Computed values

crystal  method  cell volume (Z = 4) [Å³]
oldhamite (CaS)  DFT (PBEsol)  179.3